First-principles data

Cd2Be4S3Se3 (P3m1) by HISS+SOC → cell volume V 227.8 Å³, number of formula units Z 1
Mn5Fe (Cmmm) by r2SCAN → conventional cell volume 162.8 Å³, number of atoms in the cell 12, volume per atom 13.57 Å³
SiCl3 (R-3) by HSE06+D3 → unit cell volume (hexagonal axes, Z = 6) 758.2 Å³
Ca4Cr6CoO16 (I-4m2) by PBE+U → volume of the conventional unit cell 823.5 Å³, number of atoms in the cell 54, volume per atom 15.25 Å³